CaCu4Zn8 [I4/mmm]; r2SCAN; Fermi-level density of states 0.34 per eV per atom
SrCaZnSi3 [Fmmm]; r2SCAN; Fermi-level density of states 0.38 per eV per atom
Y2Zn3Al [Imm2]; r2SCAN; Fermi-level density of states 0.71 per eV per atom
Sr2Pd3GaSi4 [P-4m2]; r2SCAN; Fermi-level density of states 0.35 per eV per atom